First-principles data

Q: What does r2SCAN give for BAM (MgAlB14)?
A: The interband ε2 (3 eV) is 3.0 and the interband ε2 (5 eV) is 8.9.

Q: What does r2SCAN give for BaSrPt2Ga2 (space group P-3m1, #164)?
A: The interband ε2 (0.5 eV) is 72, the interband ε2 (0.75 eV) is 38, the interband ε2 (1 eV) is 15, the interband ε2 (1.25 eV) is 9.2, the interband ε2 (1.5 eV) is 13 and the interband ε2 (2 eV) is 11.

Q: What does r2SCAN give for PtAgAu2 (space group Cm, #8)?
A: The interband ε2 (3 eV) is 10 and the interband ε2 (5 eV) is 5.3.

Q: What does r2SCAN give for YMgPd2Ga2 (space group P-3m1)?
A: The interband ε2 (3 eV) is 6.6 and the interband ε2 (5 eV) is 6.8.

Q: What does r²SCAN+rVV10 give for TaMoSb (space group P4/nmm, #129)?
A: The interband ε2 (3 eV) is 18 and the interband ε2 (5 eV) is 15.

Task: estimate the r2SCAN result for MgCo3Al2 (space group P4/mmm, #123).
Answer: interband ε2 (3 eV) 7.0 and interband ε2 (5 eV) 11

Task: estimate the r²SCAN+rVV10 result for SrLa4Sb5 (space group Immm, #71).
Answer: interband ε2 (0.5 eV) 17, interband ε2 (0.75 eV) 10, interband ε2 (1 eV) 10, interband ε2 (1.25 eV) 9.7, interband ε2 (1.5 eV) 8.5 and interband ε2 (2 eV) 7.1

Q: What does r2SCAN give for Hf2Mo3Al4 (space group Fmmm, #69)?
A: The interband ε2 (0.5 eV) is 59, the interband ε2 (0.75 eV) is 41, the interband ε2 (1 eV) is 35, the interband ε2 (1.25 eV) is 33, the interband ε2 (1.5 eV) is 31 and the interband ε2 (2 eV) is 26.

Q: What does r2SCAN give for La2PtZn (space group Amm2, #38)?
A: The interband ε2 (0.5 eV) is 101, the interband ε2 (0.75 eV) is 65, the interband ε2 (1 eV) is 40, the interband ε2 (1.25 eV) is 26, the interband ε2 (1.5 eV) is 20 and the interband ε2 (2 eV) is 11.

Task: estimate the r2SCAN result for Nb2AuSn (space group I4/mmm).
Answer: interband ε2 (3 eV) 16 and interband ε2 (5 eV) 14

Task: estimate the r²SCAN+U result for NaCuCoO4 (space group P2/m).
Answer: interband ε2 (0.5 eV) 4.2, interband ε2 (0.75 eV) 3.8, interband ε2 (1 eV) 5.0, interband ε2 (1.25 eV) 6.4, interband ε2 (1.5 eV) 7.0 and interband ε2 (2 eV) 9.2

Task: estimate the r2SCAN result for Ca2In3Sn3 (space group Pmmm, #47).
Answer: interband ε2 (0.5 eV) 97, interband ε2 (0.75 eV) 53, interband ε2 (1 eV) 39, interband ε2 (1.25 eV) 32, interband ε2 (1.5 eV) 26 and interband ε2 (2 eV) 16

Q: What does r2SCAN give for La2Cu3AuAl4 (space group P-4m2, #115)?
A: The interband ε2 (0.5 eV) is 66, the interband ε2 (0.75 eV) is 44, the interband ε2 (1 eV) is 27, the interband ε2 (1.25 eV) is 23, the interband ε2 (1.5 eV) is 17 and the interband ε2 (2 eV) is 13.

Task: estimate the r²SCAN+rVV10 result for La8AsSe3S4 (space group R-3m).
Answer: interband ε2 (0.5 eV) 77, interband ε2 (0.75 eV) 21, interband ε2 (1 eV) 8.0, interband ε2 (1.25 eV) 3.9, interband ε2 (1.5 eV) 2.4 and interband ε2 (2 eV) 1.7

Q: What does r²SCAN+rVV10 give for La3As2Te (space group P-3m1, #164)?
A: The interband ε2 (0.5 eV) is 31, the interband ε2 (0.75 eV) is 7.0, the interband ε2 (1 eV) is 2.1, the interband ε2 (1.25 eV) is 0.98, the interband ε2 (1.5 eV) is 0.52 and the interband ε2 (2 eV) is 3.7.

Q: What does r2SCAN give for La2Pd3Al4Ge (space group P-4m2, #115)?
A: The interband ε2 (3 eV) is 7.8 and the interband ε2 (5 eV) is 7.6.

Q: What does r2SCAN give for Fe2MnSb (space group Fm-3m)?
A: The interband ε2 (0.5 eV) is 48, the interband ε2 (0.75 eV) is 28, the interband ε2 (1 eV) is 25, the interband ε2 (1.25 eV) is 25, the interband ε2 (1.5 eV) is 26 and the interband ε2 (2 eV) is 20.

Task: estimate the r2SCAN result for Ti6C4Sb (space group Cmcm, #63).
Answer: interband ε2 (3 eV) 15 and interband ε2 (5 eV) 10

Q: What does r2SCAN give for TaNbMoCr (space group F-43m, #216)?
A: The interband ε2 (3 eV) is 23 and the interband ε2 (5 eV) is 16.

Q: What does r2SCAN give for SrCaCu3 (space group Cmcm, #63)?
A: The interband ε2 (3 eV) is 6.0 and the interband ε2 (5 eV) is 2.8.

Task: estimate the r2SCAN result for BaMg2Ag2Sn2 (space group R-3m).
Answer: interband ε2 (0.5 eV) 4.7, interband ε2 (0.75 eV) 5.8, interband ε2 (1 eV) 8.8, interband ε2 (1.25 eV) 12, interband ε2 (1.5 eV) 16 and interband ε2 (2 eV) 16

Task: estimate the r2SCAN result for ScMgCu (space group P-62m, #189).
Answer: interband ε2 (0.5 eV) 76, interband ε2 (0.75 eV) 39, interband ε2 (1 eV) 26, interband ε2 (1.25 eV) 25, interband ε2 (1.5 eV) 27 and interband ε2 (2 eV) 12

Task: estimate the r2SCAN result for Ca5Pd6Ag (space group Immm, #71).
Answer: interband ε2 (3 eV) 7.3 and interband ε2 (5 eV) 4.2

Q: What does r2SCAN give for MgZrNi4 (space group F-43m, #216)?
A: The interband ε2 (3 eV) is 16 and the interband ε2 (5 eV) is 9.1.